First-principles data

* Y(SH)2Cl (#11): r2SCAN+rVV10 energy above hull 10 meV/atom, cohesive energy 4.10 eV/atom, density 2.88 g/cm³
* C5H12Br3Cu2N (#2): r2SCAN+rVV10 energy above hull 60 meV/atom, cohesive energy 3.93 eV/atom, density 2.93 g/cm³
* K3SiS3 (#12): r2SCAN+rVV10 energy above hull 0.0 meV/atom, cohesive energy 3.76 eV/atom, density 2.14 g/cm³
* Pb3(BO3)2 (#12): r2SCAN+rVV10 energy above hull 27 meV/atom, cohesive energy 5.46 eV/atom, density 7.55 g/cm³, formation energy with spin-orbit coupling -1.834 eV/atom
* VP2O6 (#15): r2SCAN+U energy above hull 16 meV/atom, density 3.30 g/cm³
* LiGaZrCl6 (#163): r2SCAN+rVV10 energy above hull 36 meV/atom, cohesive energy 3.91 eV/atom, density 2.76 g/cm³
* CsNaRuBr6 (#5): r2SCAN+rVV10 energy above hull 93 meV/atom, cohesive energy 2.95 eV/atom, density 3.69 g/cm³
* Ca2SnI6 (#162): r2SCAN+rVV10 energy above hull 0.0 meV/atom, cohesive energy 3.25 eV/atom, density 4.38 g/cm³, formation energy with spin-orbit coupling -1.388 eV/atom
* K2MoCl2F4 (C2/m): r2SCAN+U energy above hull 0.0 meV/atom, density 2.33 g/cm³
* K2HgSnPo4 (#121): r2SCAN+rVV10 energy above hull 0.0 meV/atom, cohesive energy 2.52 eV/atom, density 7.15 g/cm³, formation energy with spin-orbit coupling -0.500 eV/atom
* Li4NiGeO6 (#5): r2SCAN+U energy above hull 0.0 meV/atom, density 4.34 g/cm³
* FrRb2Br3 (#164): r2SCAN+rVV10 energy above hull 24 meV/atom, density 4.06 g/cm³, formation energy with spin-orbit coupling -1.961 eV/atom
* C12H17IO3 (#4): r2SCAN+rVV10 energy above hull 152 meV/atom, cohesive energy 4.56 eV/atom, density 1.76 g/cm³, formation energy with spin-orbit coupling -0.253 eV/atom
* Na2(NH3)3BC3N3 (#36): r2SCAN+rVV10 energy above hull 179 meV/atom, cohesive energy 4.19 eV/atom, density 1.33 g/cm³
* Mg3CrTa3N8 (#166): r2SCAN energy above hull 83 meV/atom, cohesive energy 5.88 eV/atom, density 7.97 g/cm³, formation energy with spin-orbit coupling -1.163 eV/atom
* Rb2TlNbCl6 (#87): r2SCAN+rVV10 energy above hull 59 meV/atom, cohesive energy 3.65 eV/atom, density 3.67 g/cm³, formation energy with spin-orbit coupling -1.769 eV/atom
* CsCdAsS3 (#14): r2SCAN+rVV10 energy above hull 0.0 meV/atom, cohesive energy 3.22 eV/atom, density 3.92 g/cm³
* alpha-Pb3O2(SO4): r2SCAN+rVV10 energy above hull 4 meV/atom, cohesive energy 4.45 eV/atom, density 7.77 g/cm³, formation energy with spin-orbit coupling -1.423 eV/atom [observed: density = 7.59 g/cm³ (β, monoclinic), formation enthalpy = -1373.1 kJ/mol, or -1.4231 eV/atom (298 K)]
* AgGeF6 (#2): r2SCAN energy above hull 0.0 meV/atom, cohesive energy 3.65 eV/atom, density 4.72 g/cm³
* Rb2AgPuCl6 (#87): r2SCAN+U energy above hull 28 meV/atom, density 4.01 g/cm³
* ZnGa2S4 (#166): r2SCAN+rVV10 energy above hull 83 meV/atom, cohesive energy 3.67 eV/atom, density 3.92 g/cm³ [observed: ZnGa2S4 (defect chalcopyrite (uncertain)): density = 3.8 g/cm³]
* BaNiTeO6 (P312): r2SCAN+U energy above hull 14 meV/atom, density 5.40 g/cm³, formation energy with spin-orbit coupling -1.633 eV/atom
* Gd2CoZnAs2O2 (#115): r2SCAN energy above hull 51 meV/atom, cohesive energy 5.12 eV/atom, density 7.53 g/cm³
* Rb3Mg2PuCl9 (P-3m1): r2SCAN+U energy above hull 32 meV/atom, density 3.40 g/cm³